Q: What does SevenNet-0 (machine-learned potential) give for HfNbN2 (No. 187)?
A: The unit cell volume is 45.02 Å³ and the number of formula units Z is 1.

Task: estimate the r2SCAN+rVV10 result for Cu3PS4 (I-42m).
Answer: unit cell volume (16 atoms) 271.2 Å³ and volume per atom 16.95 Å³

Task: estimate the WC result for CaMgNF (No. 119).
Answer: unit cell volume (Z = 4) 214.0 Å³

Task: estimate the r2SCAN result for TlAgMg2F6 (No. 225).
Answer: unit cell volume (40 atoms) 511.2 Å³

Q: What does LDA give for La3Si2C2 (I4/mmm)?
A: The unit cell volume (Z = 2) is 283.7 Å³ and the volume per atom is 20.27 Å³.

Q: What does MACE-MPA-0+D3(BJ) (machine-learned potential) give for SnSiO4 (No. 7)?
A: The unit cell volume is 187.2 Å³, the number of formula units Z is 2 and the volume per atom is 15.60 Å³.

Task: estimate the OFR2 result for MnP-type IrSi (Pnma).
Answer: unit cell volume (Z = 4) 113.0 Å³

Q: What does MS-B86bl give for Y2RuNi (No. 123)?
A: The unit cell volume (Z = 1) is 77.98 Å³ and the volume per atom is 19.50 Å³.

Task: estimate the EAM (force field) result for Co2Pt2Ni3 (No. 166).
Answer: unit cell volume (hexagonal axes, 21 atoms) 252.8 Å³ and volume per atom 12.04 Å³

Q: What does rev-vdW-DF2 give for GeReS2Se2 (No. 156)?
A: The unit cell volume (Z = 1) is 121.7 Å³.

Task: estimate the LDA result for CoNi2Si6 (No. 63).
Answer: unit cell volume (Z = 4) 450.7 Å³ and volume per atom 12.52 Å³

Q: What does PET-MAD-S 1.6 (machine-learned potential) give for Sc3InAl2N6 (C2)?
A: The unit cell volume (24 atoms) is 251.9 Å³.